Computed values

| Formula | Symmetry | Case | Theory | Remark | Result |
|---|---|---|---|---|---|
| trigonal MgZn$_{2}$Sb$_{2}$ | P-3m1 | - | r2SCAN | - | plasma frequency 1.85 eV; rms Fermi velocity 5.23 ×10⁵ m/s; resistivity times mean free path 82.1 ×10⁻¹⁶ Ω m²; lowest plasma frequency 1.78 eV; highest plasma frequency 1.89 eV; resistivity times mean free path along best axis 78.5 ×10⁻¹⁶ Ω m² |
| D022 niobium trialuminide | - | hole-type charge carriers | r²SCAN + spin-orbit coupling | The undoped crystal's own electrons and holes change the coefficient by 10 μV/K or more up to 10²¹ per cm³ at 300 K, up to 10²¹ at 600 K and up to 10²¹ at 900 K, and the second set's often at heavier doping and lower temperature too. Those values hang on the overlap, and on giving electrons and holes the same relaxation time. HSE06 gives these bands no gap | Seebeck coefficient at 900 K (doping 1e+18 per cm³) 19 μV/K; Seebeck coefficient at 900 K (doping 1e+19 per cm³) 19 μV/K; Seebeck coefficient at 900 K (doping 1e+20 per cm³) 24 μV/K; Seebeck coefficient at 900 K (doping 1e+21 per cm³) 55 μV/K |
| rhombohedral TlAgB$_{2}$Cl$_{8}$ | R-3 | - | r²SCAN+rVV10 | - | quadrupole coupling size (B) 0.123 MHz; highest NQR line (B) 0.062 MHz |
| tetragonal Sr$_{8}$Sb$_{5}$Te | I-4 | - | r²SCAN+rVV10 | - | field gradient Vzz (Te) 5.05 ×10²¹ V/m²; field gradient's asymmetry (Te) 0.00 |
| cubic Ti$_{3}$TaN | Pm-3m | - | r2SCAN | - | unscreened plasma energy of free electrons 4.38 eV; lowest plasmon 11.95 eV; plasmonic quality −ε1/ε2 at 633 nm 0.02; sunlight absorbed by an opaque piece 42 %; daylight through a 10 nm film 20 %; mean interband ε2 from 800 to 2500 nm 34 |
| Lu in contact with amorphous Al$_{2}$O$_{3}$ | - | - | r²SCAN with HSE06 band edges | a learned potential made the glass; doubtful | hole barrier 5.008 eV |
| Co–Sc–Si metallic glass (76 at.% Co, 11 at.% Sc and 13 at.% Si) | - | - | r2SCAN | a learned potential made the glass | harmonic heat capacity (100 K) 0.248 J/(g K); harmonic heat capacity (150 K) 0.338 J/(g K); harmonic heat capacity (200 K) 0.385 J/(g K); harmonic heat capacity (250 K) 0.411 J/(g K); harmonic heat capacity (300 K) 0.427 J/(g K); harmonic heat capacity (400 K) 0.444 J/(g K) |
| monoclinic TaPCl | Cm | under biaxial strain of -1% in the (001) plane | LDA | - | density of states within about 0.2 eV of the Fermi level 0.337 states/eV per atom |
| monoclinic Mn$_{2}$VO$_{4}$ | C2/m | - | r2SCAN | not the ground state | transverse speed of sound in a polycrystal 2.878 km/s; elastic Debye temperature 423.0 K |
| C11H18Cl3N2NbO2 | P-1 | - | r²SCAN+rVV10 | - | calculated band gap 1.45 eV |
| hexagonal NiAl$_{6}$Ge$_{2}$ | P-62m | - | r2SCAN | - | electrons per atom (filled shells, Ge 4p) 3.0; band centre from the Fermi level (filled shells, Ge 4p) -4.06 eV |
| tetragonal ordered Ba$_{0.5}$Sr$_{0.125}$Ca$_{0.375}$ | P4/mmm | - | rMGGAC | - | density of states within about 0.4 eV of the Fermi level 1.612 states/eV per atom |